Simulation summary

According to r2SCAN, trigonal Ti$_3$NbIn$_2$ (space group P$\bar{3}$m1) has a real relative permittivity (n² − k²) at 633 nm of 0.87 and an imaginary permittivity ε″ at 633 nm of 27.
According to HSE06, diffusion of interstitial zinc in gallium(III) arsenide (net charge 0) has a 3D migration barrier of 1.34 eV.
At the r2SCAN+rVV10 level, triclinic C$_{20}$H$_{30}$Li$_2$N$_2$O$_{12}$ (space group P$\bar{1}$) shows a m*$_{DOS}$ (electrons) of 16 m₀, a N$_C$ (300 K) of 1.5e+21 cm⁻³, an energy offset of the second conduction band from the first of 1.23 eV, a m$_h$* of 13 m₀, a DOS effective mass m*$_{DOS}$ (holes) of 10 m₀ and a hole effective density of states (Nv) at 300 K of 8.3e+20 cm⁻³.
At the r2SCAN level, the orthorhombic Li$_3$Sr$_3$Ni$_4$N$_4$ (1 0 1) surface (space group Immm) (terminated by a half-occupied layer of Sr, with Li beneath) shows a direction-averaged surface stress (tensile positive) of 0.9 N/m.